Computed values

At the DFT (r2SCAN) level, GeZr₂SiO₈ (space group Imm2) shows a unit-cell volume of 512.5 Å³ and a number of atoms in the cell of 48.

At the DFT (r2SCAN) level, CaHfNi₂BiSb (space group P4̄m2) shows a unit-cell volume of 123.2 Å³, a number of atoms in the cell of 6 and a volume per atom of 20.54 Å³.

At the DFT (r2SCAN) level, PbTi₂O₅ (lead titanium oxide) (space group Pbam) shows a unit-cell volume of 407.4 Å³, a number of formula units Z of 4 and a volume per atom of 12.73 Å³.

According to DFT (r2SCAN), Zr₈Cu₂GaPd intermetallic (space group P422) has a unit-cell volume (12 atoms) of 235.9 Å³.

According to DFT (r2SCAN), TiMn2C2 (space group R-3m) has a unit-cell volume (hexagonal axes, 15 atoms) of 153.3 Å³.

According to rVV10, Nb₂WReS₈ (niobium tungsten rhenium sulfide) (space group Amm2) has a unit-cell volume (Z = 4) of 910.0 Å³.

According to PET-OMat-S (machine-learned potential), Ru₃Rh intermetallic (space group R3̄m) has a unit-cell volume (hexagonal axes, Z = 3) of 166.4 Å³.

According to r2SCAN+rVV10, Y₆N₅ (yttrium nitride) (space group C2/m) has a unit-cell volume of 354.6 Å³ and a number of atoms in the cell of 22.